r2SCAN run on SnMgSiO5 (space group C2/c, no. 15) finished: E_above_hull = 89 meV/atom, cohesive energy of the solid = 5.51 eV/atom, mass per unit volume = 4.58 g/cm³, ΔHf (incl. SOC) = -2.527 eV/atom
r2SCAN run on ZnK2GeF6 (space group R-3, no. 148) finished: E_above_hull = 151 meV/atom, cohesive energy of the solid = 3.85 eV/atom, mass per unit volume = 3.69 g/cm³